DFT results

formula, symmetry, theory, result
ZnGaAlO4, No. 74, r2SCAN meta-GGA, constant-volume heat capacity at 50 K 9.8 J/(mol K); constant-volume heat capacity at 100 K 37.8 J/(mol K); constant-volume heat capacity at 200 K 91.7 J/(mol K); constant-volume heat capacity at 298 K 124.6 J/(mol K); constant-volume heat capacity at 600 K 158.9 J/(mol K); constant-volume heat capacity at 1000 K 168.7 J/(mol K)
YZrPb, No. 129, r2SCAN meta-GGA, energy above the convex hull 0.0 meV per atom; cohesive energy (E_coh) 4.78 eV per atom; total DOS at the Fermi energy 0.60 per eV per atom; band-structure Sommerfeld coefficient γ_band 4.26 mJ/(mol K²); D_calc 7.96 g/cc; ΔEf with SOC -0.586 eV per atom